Computed values

Crystal & Space group & Case & Method & Remark & Result \\
\hline
HfSn2Te6 (hafnium tin telluride) & - & nanosheet & r2SCAN+rVV10 & doubtful: it includes the strain energy of another functional's geometry & heat of formation -0.3 eV/atom \\
ZrTiSn intermetallic & P4/nmm, #129 & - & r2SCAN & - & average spin moment per Ti atom including induced moments 1.05 μ_B \\
Ca4SiN4 & P21/c & - & r2SCAN & - & average self-force constant of Ca 136 N/m; average self-force constant of Si 457 N/m; average self-force constant of N 205 N/m \\
a-O-Al (40 at.% Al, balance O) & - & Re_Al defect, mean over sites, Fermi level at the valence band's top, against hcp Re and fcc Al & r2SCAN & the same calculation in HSE06 failed its lab check; a learned potential made the glass & formation energy in charge state +3 3.80 eV; formation energy in charge state +2 3.90 eV; formation energy in charge state +1 5.05 eV; formation energy in charge state 0 7.79 eV; formation energy in charge state -1 11.32 eV \\
Ba2Ca2P2S & I4/mmm, #139 & p-type carriers & r2SCAN+SOC & The undoped crystal's own electrons and holes change the coefficient by 10 μV/K or more up to 10¹⁹ per cm³ at 900 K, and the second set's often at heavier doping and lower temperature too. Those values hang on the gap, and on giving electrons and holes the same relaxation time. r2SCAN usually makes a gap too narrow. HSE06 gives these bands a gap of 1.13 eV & thermoelectric power (TEP) at room temperature with doping of 1e+18 per cubic centimetre 559 μV K⁻¹; thermoelectric power (TEP) at room temperature with doping of 1e+19 per cubic centimetre 361 μV K⁻¹; thermoelectric power (TEP) at room temperature with doping of 1e+20 per cubic centimetre 168 μV K⁻¹; thermoelectric power (TEP) at room temperature with doping of 1e+21 per cubic centimetre 46 μV K⁻¹ \\
LaAlO3 (10−10) with a Co (0001) overlayer & - & - & r2SCAN+rVV10 with HSE06 band edges & - & Schottky barrier height for electrons 2.01 eV \\
SrLaAuS3 (strontium lanthanum gold sulfide) & Cmcm, #63 & - & LDA & doubtful: it includes the strain energy of another functional's geometry & heat of formation -1.7 eV/atom \\
Sc4MgPdAl2 intermetallic & R-3m, #166 & - & r2SCAN & - & unscreened Drude plasma frequency ħω_p 2.65 eV; lowest plasmon excitation energy 13.28 eV; localised surface plasmon Q factor (−ε_1/ε_2) for 633 nm light 0.12; solar absorptance α_s (opaque) 45 %; daylight transmittance of a 10 nm film 28 %; width of the energy range where the principal components of Re ε differ in sign 0.00 eV \\
SrLaMg2 intermetallic & P4/mmm, #123 & - & r2SCAN & - & d ln μ/d ln V of the magnetic moment μ 9.21; K 26.4 GPa \\
Mg2(BO3)F & Pnma, #62 & N_O defect, site 4c at 0.24 0.25 0.0 & r2SCAN with HSE06 band edges & - & zero-phonon line for electron capture in charge state 0 3.56 eV; structural relaxation energy after a defect of charge 0 captures an electron 1.59 eV; average phonon energy for electron capture in charge state 0 87 meV; lower bound to the Huang-Rhys S factor for electron capture at a centre in charge state 0 18.3; PL peak position for radiative electron capture by the 0 charge state 1.97 eV \\
HfPt2Al3 & Pmc21 & - & r2SCAN & - & nearest-neighbour Pt–Al distance 2.47 Å; nearest-neighbour Hf–Pt distance 2.78 Å \\
In10GaSn4 & I4/m & - & r2SCAN & - & width of the energy range where the principal components of Re ε differ in sign 0.00 eV; interband ε_2 averaged over 800–2500 nm 74 \\